DFT results

| crystal | symmetry | method | remark | result |
|---|---|---|---|---|
| cubic Mg<sub>4</sub>P<sub>6</sub>N<sub>12</sub>Se | No. 217 | r2SCAN | - | highest phonon frequency ω<sub>max</sub> 1188 1/cm; ω<sub>LO</sub>,max at Γ 1173 1/cm; mean vibrational frequency 564 1/cm; Debye temperature from the first moment of the phonon density of states 1082 K; largest phonon band gap 53 1/cm; zero-point energy 104.9 meV/atom |
| orthorhombic AuV<sub>2</sub>S<sub>4</sub> | No. 44 | r2SCAN | may be too low, without LO-TO splitting | highest phonon frequency ω<sub>max</sub> 486 1/cm |
| InZr3F15 | R-3c | r2SCAN | - | highest phonon frequency ω<sub>max</sub> 642 1/cm; mean vibrational frequency 294 1/cm; Debye temperature from the first moment of the phonon density of states 565 K; largest phonon band gap 33 1/cm; zero-point energy 54.8 meV/atom; mass-specific isochoric heat capacity at 298 K 0.584 J g⁻¹ K⁻¹ |
| rhombohedral La<sub>3</sub>BiS<sub>6</sub> | No. 148 | r²SCAN+rVV10 | - | highest phonon frequency ω<sub>max</sub> 319 1/cm; ω<sub>LO</sub>,max at Γ 316 1/cm; mean vibrational frequency 163 1/cm; Debye temperature from the first moment of the phonon density of states 313 K; largest phonon band gap 7 1/cm; zero-point energy 30.4 meV/atom |
| Li2TiF6 | P42/mnm | r2SCAN | - | highest phonon frequency ω<sub>max</sub> 719 1/cm; ω<sub>LO</sub>,max at Γ 719 1/cm; mean vibrational frequency 315 1/cm; Debye temperature from the first moment of the phonon density of states 603 K; largest phonon band gap 15 1/cm; zero-point energy 58.5 meV/atom |
| orthorhombic LiCaN | No. 62 | r2SCAN | - | highest phonon frequency ω<sub>max</sub> 640 1/cm; mean vibrational frequency 339 1/cm; Debye temperature from the first moment of the phonon density of states 651 K; largest phonon band gap 0 1/cm; zero-point energy 63.1 meV/atom; mass-specific isochoric heat capacity at 298 K 0.968 J g⁻¹ K⁻¹ |
| orthorhombic Li<sub>2</sub>TaO<sub>3</sub> | No. 71 | r2SCAN | may be too low, without LO-TO splitting | highest phonon frequency ω<sub>max</sub> 751 1/cm |
| tetragonal Ag<sub>2</sub>BeSiTe<sub>4</sub> | No. 82 | r²SCAN+rVV10 | - | highest phonon frequency ω<sub>max</sub> 455 1/cm; ω<sub>LO</sub>,max at Γ 448 1/cm; mean vibrational frequency 168 1/cm; Debye temperature from the first moment of the phonon density of states 322 K; largest phonon band gap 177 1/cm; zero-point energy 31.2 meV/atom |
| orthorhombic C<sub>8</sub>H<sub>4</sub>CuN<sub>2</sub>O<sub>4</sub> | No. 62 | r²SCAN+rVV10 | - | highest phonon frequency ω<sub>max</sub> 3273 1/cm; mean vibrational frequency 912 1/cm; Debye temperature from the first moment of the phonon density of states 1749 K; largest phonon band gap 1381 1/cm; zero-point energy 169.6 meV/atom; mass-specific isochoric heat capacity at 298 K 0.839 J g⁻¹ K⁻¹ |
| cubic CaCu<sub>6</sub>O<sub>8</sub> | No. 225 | r2SCAN | may be too low, without LO-TO splitting | highest phonon frequency ω<sub>max</sub> 578 1/cm |
| monoclinic Mn<sub>2</sub>VSbO<sub>6</sub> | No. 14 | r²SCAN+U | - | highest phonon frequency ω<sub>max</sub> 734 1/cm; ω<sub>LO</sub>,max at Γ 722 1/cm; mean vibrational frequency 349 1/cm; Debye temperature from the first moment of the phonon density of states 670 K; largest phonon band gap 0 1/cm; zero-point energy 64.9 meV/atom |
| full-Heusler Ba<sub>2</sub>AuSb | - | r²SCAN+rVV10 | - | highest phonon frequency ω<sub>max</sub> 130 1/cm; ω<sub>LO</sub>,max at Γ 130 1/cm; mean vibrational frequency 69 1/cm; Debye temperature from the first moment of the phonon density of states 131 K; largest phonon band gap 0 1/cm; zero-point energy 12.7 meV/atom |
| monoclinic TlCuAsO<sub>4</sub> | No. 15 | r2SCAN | - | highest phonon frequency ω<sub>max</sub> 890 1/cm; ω<sub>LO</sub>,max at Γ 889 1/cm; mean vibrational frequency 338 1/cm; Debye temperature from the first moment of the phonon density of states 649 K; largest phonon band gap 95 1/cm; zero-point energy 62.9 meV/atom |
| monoclinic Ba<sub>2</sub>Ti<sub>4</sub>O<sub>9</sub>F<sub>2</sub> | No. 12 | r2SCAN | - | highest phonon frequency ω<sub>max</sub> 910 1/cm; ω<sub>LO</sub>,max at Γ 910 1/cm; mean vibrational frequency 340 1/cm; Debye temperature from the first moment of the phonon density of states 651 K; largest phonon band gap 13 1/cm; zero-point energy 63.2 meV/atom |
| monoclinic SrCuInSe<sub>3</sub> | No. 11 | r²SCAN+rVV10 | - | highest phonon frequency ω<sub>max</sub> 216 1/cm; ω<sub>LO</sub>,max at Γ 216 1/cm; mean vibrational frequency 124 1/cm; Debye temperature from the first moment of the phonon density of states 237 K; largest phonon band gap 0 1/cm; zero-point energy 23.0 meV/atom |
| cubic AlCr<sub>4</sub>S<sub>8</sub> | No. 216 | r2SCAN | - | highest phonon frequency ω<sub>max</sub> 441 1/cm; mean vibrational frequency 243 1/cm; Debye temperature from the first moment of the phonon density of states 467 K; largest phonon band gap 32 1/cm; zero-point energy 45.3 meV/atom; mass-specific isochoric heat capacity at 298 K 0.580 J g⁻¹ K⁻¹ |